Simulation summary

According to r2SCAN meta-GGA, La2AgAlS5 (space group Cmc21) (remark: signs depend on the cell's orientation) has a piezoelectric polarisation per unit strain, e15 of -0.05 C/m2, a piezoelectric polarisation per unit strain, e24 of 0.33 C/m2, a piezoelectric polarisation per unit strain, e31 of -0.13 C/m2, a piezoelectric polarisation per unit strain, e32 of 0.45 C/m2 and a piezoelectric polarisation per unit strain, e33 of -0.17 C/m2. According to r2SCAN meta-GGA, Ba1 Cu2 S3 Se1 Si1 (space group P1) (remark: signs depend on the cell's orientation) has a piezoelectric polarisation per unit strain, e11 of 0.18 C/m2, a piezoelectric polarisation per unit strain, e12 of 0.07 C/m2, a piezoelectric polarisation per unit strain, e13 of 0.04 C/m2, a piezoelectric polarisation per unit strain, e14 of 0.09 C/m2, a piezoelectric polarisation per unit strain, e15 of 0.22 C/m2 and a piezoelectric polarisation per unit strain, e16 of -0.02 C/m2.